C18H20Ag2N8 (P-1) / HSE06 / calculated bandgap: 3.8 eV
Li2CuCl4 (Kochi's catalyst) (C2/m) / r2SCAN / calculated bandgap: 1.1 eV
MoBiSrLiO6 (P2_1/m) / r2SCAN / calculated bandgap: 3.2 eV
Cs3RbBr4 (cesium rubidium bromide) (Cmmm), +2% [001] uniaxial strain / HSE06 / calculated bandgap: 5.4 eV
V-Cr-Ru compound V6CrRu (Cmmm) / r2SCAN / calculated bandgap: 0.0 eV
SrLaRhO4 (I4mm) / HSE06 / calculated bandgap: 1.5 eV
PuCl4 (plutonium(IV) chloride) (Cmmm) / HSE06 / calculated bandgap: 2.5 eV
SnCuYTe2Se (Cmcm) / HSE06 / calculated bandgap: 1.5 eV